DFT results

formula & space group & theory & remark & result \\
\hline
LaPd2P2 & I4/mmm & PET-OMat-S (machine-learned potential) & - & volume of the conventional unit cell 177.6 Å³; number of atoms in the cell 10 \\
Y2HfN3 & I4/mmm & rev-vdW-DF2 & - & volume of the conventional unit cell (Z = 2) 160.3 Å³ \\
elemental tantalum & Im-3m & PBEsol & - & volume of the conventional unit cell 35.39 Å³; number of atoms in the cell 2 \\
rutile tin(IV) oxide & - & OFR2 & - & volume of the conventional unit cell (6 atoms) 73.08 Å³ \\
TlTaB2O6 & Ama2 & r2SCAN & - & volume of the conventional unit cell (Z = 4) 560.4 Å³ \\
NiPd6Au2 & C2/m & r2SCAN & - & volume of the conventional unit cell 273.2 Å³; number of atoms in the cell 18 \\
Zr5C2N3 & R-3m & PBEsol & - & volume of the conventional unit cell (hexagonal axes, Z = 3) 366.2 Å³; volume per atom 12.21 Å³ \\
BeCd3Te4 & P-43m & r2SCAN & - & volume of the conventional unit cell (8 atoms) 253.6 Å³; volume per atom 31.71 Å³ \\
Ni2Cu & Pmmn & r2SCAN & - & volume of the conventional unit cell (6 atoms) 64.80 Å³ \\
K3AlV2O8 & P-3m1 & r2SCAN & - & volume of the conventional unit cell 196.0 Å³; number of formula units Z 1; volume per atom 14.00 Å³ \\
CsNbSe2 & P6_3/mmc & r2SCAN & - & volume of the conventional unit cell (Z = 2) 204.1 Å³ \\
SrCu2Ga2 & P4/nmm & PBEsol & - & volume of the conventional unit cell 183.5 Å³; number of formula units Z 2; volume per atom 18.35 Å³ \\
ZrRuIrIn & I-4m2 & r2SCAN & - & volume of the conventional unit cell (8 atoms) 135.1 Å³ \\
SrIrAlO6 & P-31c & PBEsol & - & volume of the conventional unit cell (Z = 2) 236.7 Å³; volume per atom 13.15 Å³ \\
AuAl & P4/nmm & GAM & doubtful: it relaxed to a cell whose proportions differ from the given one's by over 8% & volume of the conventional unit cell (Z = 2) 66.72 Å³; volume per atom 16.68 Å³ \\
Fe2GeO5 & P2/m & HSE06 & - & volume of the conventional unit cell (Z = 2) 200.8 Å³ \\
MnWPt10 & C2/m & MACE-MPA-0 (machine-learned potential) & not the ground state & volume of the conventional unit cell 371.8 Å³; number of atoms in the cell 24 \\
Sc4Sn2N & I4/mmm & PBEsol & - & volume of the conventional unit cell 278.0 Å³; number of atoms in the cell 14 \\
ZrTaBe2Si2 & P-3m1 & r2SCAN & - & volume of the conventional unit cell (6 atoms) 81.30 Å³ \\
InAlO3 & P6_3/mmc & SevenNet-l3i5 (machine-learned potential) & - & volume of the conventional unit cell 112.7 Å³; number of atoms in the cell 10 \\
Co3Se4 & Cmmm & r2SCAN & - & volume of the conventional unit cell (Z = 2) 256.9 Å³ \\
WIr5Al4 & P4/mmm & PET-OMat-S (machine-learned potential) & - & volume of the conventional unit cell (10 atoms) 139.8 Å³; volume per atom 13.98 Å³ \\
RuRh2Ga3 & P4/mmm & r2SCAN & - & volume of the conventional unit cell 80.94 Å³; number of atoms in the cell 6 \\
C4N5S3 & P-1 & rVV10 & - & volume of the conventional unit cell (Z = 2) 325.2 Å³; volume per atom 13.55 Å³ \\
In2Al2N3P & Cm & PBEsol & - & volume of the conventional unit cell 240.5 Å³; number of formula units Z 2; volume per atom 15.03 Å³ \\
Ca2GeAl & Cmcm & PBEsol & - & volume of the conventional unit cell (16 atoms) 370.4 Å³ \\
V2STe3 & P-3m1 & optPBE-vdW & - & volume of the conventional unit cell 296.1 Å³; number of formula units Z 2 \\
LaNiO3 & P2_1/m & r2SCAN & - & volume of the conventional unit cell (10 atoms) 117.8 Å³ \\
InGaSe2 & Cm & PET-OMAD-S+D3(BJ) (machine-learned potential) & - & volume of the conventional unit cell 404.2 Å³; number of formula units Z 4 \\
Sc2BiSbSe6 & Cm & rVV10 & - & volume of the conventional unit cell (20 atoms) 535.6 Å³ \\
V2Os & P-3m1 & LDA & - & volume of the conventional unit cell 77.42 Å³; number of formula units Z 2 \\
V4InC2Sb & P-6m2 & PET-OMAD-S (machine-learned potential) & - & volume of the conventional unit cell 104.7 Å³; number of atoms in the cell 8; volume per atom 13.09 Å³ \\